## TlAg4F7 (P-1)
r²SCAN results
field gradient Vzz (Tl): 11.9 ×10²¹ V/m²
field gradient's asymmetry (Tl): 0.36

## a-Ti54Ni46 (at.%)
r²SCAN results
remark: a learned potential made the glass
density: 6.347 g/cm³
mean coordination: 12.363
mean bond length: 2.700 Å
formation energy: -0.267 eV/atom

## TiTaNbRu3 (P3m1)
PET-MAD-S 1.6 (machine-learned potential) results
lowest optical phonon at the zone centre (negative if imaginary): 123.3 cm⁻¹

## chalcopyrite AgGaSe2
MS2 results
energy of formation: -0.40 eV per atom
expt.: formation enthalpy -239.4 kJ/mol, or -0.6203 eV/atom (298 K, EMF)